First-principles data

[HSE06 hybrid DFT] NaVP2Se6 (C2): calculated band gap = 1.78 eV
[HSE06 hybrid DFT] HgO2 (C2/m): calculated band gap = 1.87 eV
[r2SCAN meta-GGA] Sc2PdCu (P4/mmm): calculated band gap = 0.00 eV
[DD-r2SCANH] MgZn3Se2Te2 (Pm): calculated band gap = 2.25 eV
[HSE06 hybrid DFT] InSbO3 (R3m): calculated band gap = 4.19 eV
[DD-r2SCANH] Al3BNP3 (Cm): calculated band gap = 1.12 eV
[HSE06 hybrid DFT] ordered AgInTe0.5Se1.5 (C2): calculated band gap = 0.92 eV
[optPBE-vdW] TiZn2Al5 (C2/m): calculated band gap = 0.00 eV
[r2SCAN+D3(BJ)] C18H12Br4 (P-1), at 2 gigapascals: calculated band gap = 1.25 eV
[r2SCAN+D3(BJ)] 2H-NbS2, +3% axial strain in the [11-20] direction: calculated band gap = 0.00 eV; vs measured: unstrained NbS2 (2H, P63/mmc): band gap 0 eV (a metal, no gap)
[rev-vdW-DF2] Hf2PtSe4Te2 (Cm): calculated band gap = 0.20 eV
[G0W0 with spin-orbit coupling] ordered Cd0.8Zn0.2Se (R3m): calculated band gap = 1.67 eV
[TM] CsCl-type PdAl: calculated band gap = 0.00 eV
[HSE06 hybrid DFT] Cs2TlBiO4 (I-4): calculated band gap = 1.71 eV
[DFT (PBEsol)] Ti2Pd2AlSb (Ama2), at 2.5 gigapascals: calculated band gap = 0.64 eV
[HSE06 hybrid DFT] Mn2GeTe4 (Pnma): calculated band gap = 0.00 eV